{"compound": "Ni6AgAu", "space_group": "P4/mmm", "system": "no spin", "method": "HSE06 hybrid DFT", "computed band gap [eV]": 0.0}
{"compound": "Tl2Ge3Br8", "space_group": "C2/m", "method": "HSE06 hybrid DFT", "computed band gap [eV]": 2.9}
{"compound": "strontium aluminum oxide (Sr2Al2O5)", "space_group": "Ima2", "method": "HSE06 hybrid DFT", "computed band gap [eV]": 4.6}
{"compound": "C20H13ClO3", "space_group": "P-1", "method": "HSE06 hybrid DFT", "computed band gap [eV]": 4.0}
{"compound": "uranium(VI) oxide", "space_group": "P212121", "measured": "UO3 (phase not stated): band gap 2.3 eV", "method": "G0W0 with spin-orbit coupling", "computed band gap [eV]": 3.9}
{"compound": "LaV3O9", "space_group": "P21/m", "method": "GW (G0W0@r2SCAN)", "computed band gap [eV]": 4.7}
{"compound": "Mg2NbPd3 intermetallic", "space_group": "P4/mmm", "method": "DFT-LDA", "computed band gap [eV]": 0.0}
{"compound": "Al3As2Sb", "space_group": "P3m1", "method": "HSE06 hybrid DFT", "computed band gap [eV]": 1.4}
{"compound": "CaNiZn4", "space_group": "P-6m2", "system": "on the lattice of CaNiCu4", "method": "HSE06 hybrid DFT", "computed band gap [eV]": 0.0}
{"compound": "rubidium potassium plutonium bromide (RbKPuBr6)", "space_group": "P-31c", "method": "HSE06 hybrid DFT", "computed band gap [eV]": 2.2}
{"compound": "MnCr3(PO4)6", "space_group": "P1", "method": "HSE06 hybrid DFT", "computed band gap [eV]": 1.1}
{"compound": "niobium telluride (Nb2Te3)", "space_group": "C2/m", "system": "(100) slab, slab thickness = 18.6 Å", "method": "HSE12", "computed band gap [eV]": 0.0}
{"compound": "ZnSm2Y intermetallic", "space_group": "P4mm", "method": "DFT (PBEsol)", "computed band gap [eV]": 0.0}
{"compound": "strontium bismuth oxide (Sr4Bi6O13)", "space_group": "Amm2", "method": "HSE06 hybrid DFT", "computed band gap [eV]": 3.0}
{"compound": "thallium yttrium cadmium chloride (TlYCdCl6)", "space_group": "P-31c", "method": "HSE06 hybrid DFT", "computed band gap [eV]": 4.7}
{"compound": "CsRb3P2Br10", "space_group": "Pmm2", "system": "at a pressure of 1.5 GPa", "method": "DD-PBE0+SOC", "computed band gap [eV]": 3.9}
{"compound": "copper cobalt bromide (Cu2CoBr4)", "space_group": "I-42m", "method": "BEEF-vdW", "computed band gap [eV]": 0.6}
{"compound": "Sc4IrAu2In intermetallic", "space_group": "C2/m", "method": "HSE06 hybrid DFT", "computed band gap [eV]": 0.0}
{"compound": "ZnSi(BO3)2", "space_group": "R-3", "method": "HSEsol", "computed band gap [eV]": 7.5}
{"compound": "barium scandium tungsten oxide (Ba2ScWO6)", "space_group": "R-3m", "method": "GW (G0W0@HSE06)", "computed band gap [eV]": 1.1}
{"compound": "La2C2O", "space_group": "C2/c", "method": "r2SCAN meta-GGA", "computed band gap [eV]": 0.0}
{"compound": "lanthanum magnesium palladium germanide (LaMgPd2Ge2)", "space_group": "P-3m1", "method": "r2SCAN meta-GGA", "computed band gap [eV]": 0.0}
{"compound": "rubidium lithium mercury fluoride (Rb3Li2HgF8)", "space_group": "P-3m1", "method": "HSE06 hybrid DFT", "computed band gap [eV]": 0.0}
{"compound": "γ′-Ni3Ga", "measured": "band gap 0 eV (Cu3Au type, a metal, no gap)", "method": "OFR2", "computed band gap [eV]": 0.0}